Computed values

PbNb15N20 (Cm) by r²SCAN => ΔE_f -1.03 eV atom⁻¹
Ba3Al2PuO8 (P-3m1, no. 164) by r²SCAN+U => ΔE_f -3.28 eV atom⁻¹
Rb2TbErTe4 (P2/m) by r²SCAN+rVV10 => ΔE_f -1.64 eV atom⁻¹
BaMg2O3 (Immm, no. 71) by TM (remark: doubtful: it includes the strain energy of another functional's geometry) => ΔE_f -2.74 eV atom⁻¹